Calculated properties

| Formula | Symmetry | Theory | Bandgap pressure coefficient αP [meV/GPa] | Calculated slope of Eg versus the natural logarithm of volume [eV] | Calculated slope of the minimum direct gap vs. ln(V/V0) [eV] | Inverse volume compressibility [GPa] |
|---|---|---|---|---|---|---|
| Al2Se2S | I4_1md | r2SCAN+rVV10 | -78.8 | 2.38 | 2.38 | 30.2 |